Formula  Space group  Functional  Result
Cr-Tl compound Cr2Tl  I4/mmm, tetragonal  PET-OMat-S (machine-learned potential)  modulus of rigidity (Hill average) 41.02 GPa; polycrystalline Young's modulus (Hill) 107.4 GPa; C11 165.3 GPa; C12 65.05 GPa; C13 78.52 GPa; C33 95.49 GPa
silver tetrachlorogallate (AgGaCl4)  I-4, tetragonal  r2SCAN+rVV10 shifted to the HSE06 gap  lowest photon energy with direct absorption coefficient α_dir ≥ 1 μm⁻¹ 4.85 eV; computed offset of the absorption onset above the band gap 0.07 eV; lowest photon energy with direct absorption coefficient α_dir ≥ 10 μm⁻¹ 5.91 eV; optical absorption coefficient for vertical transitions at a wavelength of 589 nm 0.00 per μm; limiting efficiency of a 0.5-micrometre-thick solar cell based on the direct absorption spectrum 0.0 %